Simulation summary

r²SCAN run on intermetallic Li3Pt4Al in Im-3m, No. 229 finished: total magnetic moment per formula unit = 0.00 μB
PBEsol run on intermetallic VCd3 in I4/mmm, No. 139 (remark: another spin order may be lower) finished: net moment per formula unit = 3.24 μB
r2SCAN+rVV10 run on CdH2IN in Pmma, No. 51 finished: magnetic moment = 0.00 μB per formula unit
r²SCAN run on sodium lutetium nickel fluoride NaLuNi2F8 in I422, No. 97 (remark: another spin order may be lower) finished: total spin moment = 4.00 μB per formula unit
optB86b-vdW run on Nb2SSe3 in P3m1, No. 156 finished: magnetic moment per formula unit = 0.00 μB
r²SCAN run on intermetallic CoCu3Ga6 in P3m1, No. 156 finished: magnetic moment per formula unit = 0.00 μB
r2SCAN+rVV10 run on hafnium molybdenum arsenide Hf3MoAs6 in P21/m, No. 11 finished: net moment per formula unit = 0.00 μB
r²SCAN run on MoNO in P21/m, No. 11 finished: magnetic moment = 0.00 μB per formula unit
PBEsol+U run on Gd2N in R-3m (remark: another spin order may be lower) finished: net magnetic moment per formula unit = 15.07 μB
r²SCAN run on intermetallic YHf3Fe8 in R3m, No. 160 finished: total magnetic moment = 14.44 μB per formula unit
r²SCAN run on KIrSn4 in I4/mcm finished: total spin moment per formula unit = 0.00 μB
r²SCAN run on Mg2As2O7 (magnesium pyroarsenate) in P21/c, No. 14 finished: magnetic moment = 0.00 μB/formula unit
r²SCAN run on thorium cobalt hydride ThCoH4 in P21/m, No. 11 finished: magnetic moment = 0.00 μB/formula unit
r²SCAN run on intermetallic CaMgSn in Pnma, No. 62 finished: total magnetic moment per formula unit = 0.00 μB
r2SCAN+U run on vanadium tungsten oxide VWO5 in Pnma, No. 62 finished: net magnetic moment = 0.00 μB per formula unit
HSEsol run on Tl24CdZn7Cl40 in I-4m2 finished: total spin moment = 0.00 μB per formula unit
r2SCAN+U run on Mn2O14RaSi4Sr2 in C2, No. 5 finished: magnetic moment = 8.00 μB/formula unit
PBE run on rubidium tin arsenide Rb2SnAs2 in Ibam, No. 72 finished: magnetic moment = 0.00 μB per formula unit
PBEsol run on TaTiN2 in Amm2 finished: magnetic moment = 0.02 μB per formula unit
r2SCAN+D3(BJ) run on Cu2Si2S3O3 in Pmm2 (remark: another spin order may be lower) finished: total spin moment = 0.80 μB per formula unit
PW91 run on AsMn2Sb in P-6m2, No. 187 finished: total magnetic moment per formula unit = 5.88 μB
r²SCAN run on As4AuO32Pr7V4 in I-42m, No. 121 (remark: 4f moments left out) finished: magnetic moment per formula unit = 0.00 μB
LDA run on AgCrP2S6 (silver chromium thiophosphate) in P2/c, No. 13 (remark: not the ground state) finished: net moment per formula unit = 3.00 μB
r²SCAN run on copper manganese protactinium sulfide CuMn4PaS8 in R3m, No. 160 finished: net magnetic moment = 8.00 μB per formula unit